First-principles data

Calculations on HfCu2As2 [P-3m1, No. 164] with HSE (remark: doubtful: it includes the strain energy of another functional's geometry) yield a ΔHf of -0.56 eV per atom.
Calculations on CuZrF6·4H2O [P21/c, No. 14] with r²SCAN+rVV10 yield an average frequency weighted by the Cu partial VDOS of 198 cm^-1, an average frequency weighted by the Zr partial VDOS of 232 cm^-1, an average frequency weighted by the O partial VDOS of 434 cm^-1, an average frequency weighted by the H partial VDOS of 1699 cm^-1 and an average frequency weighted by the F partial VDOS of 260 cm^-1.